HSE06 run on pyrochlore lead pyrotantalate finished: formation enthalpy = -2.27 eV/atom
PET-OMat-S+D3(BJ) (machine-learned potential) run on In3GaTe2Se2 in Cm, sheet, 2 layers finished: energy of cleavage = 0.30 J/m2
r²SCAN+U run on LaTiO3 (lanthanum titanium trioxide) in R-3c finished: modulus of elasticity in shear = 69 GPa, elastic modulus (E) = 184 GPa
r2SCAN run on LuHfTaO6 in P-1 finished: net magnetization = 0.00 μB per atom
r²SCAN+D4 run on Ga2ZrCl6 in Fm-3m finished: theoretical density = 3.12 g cm⁻³, energy above the lowest-energy combination of other phases = 71 meV/atom
HSE06, on the structure from r²SCAN run on BeHfF6 in C2/c finished: high-frequency dielectric constant (HSE06) = 2.02
r2SCAN run on ordered W0.5Mo0.5N in P-6m2, same cell size and shape as TiMoN2 finished: basal-plane ρλ = 6.245 10⁻¹⁶ Ω m², ρλ along the c-axis = 4.643 10⁻¹⁶ Ω m²
PBEsol run on beta-lithium nitride in P63/mmc finished: C13 = 16.87 GPa, C33 = 183.3 GPa, C44 = 43.80 GPa, Poisson's ratio (Hill) = 0.217, longitudinal sound velocity v_l (polycrystalline) = 8.849 km/s, S-wave velocity of the polycrystalline material = 5.317 km/s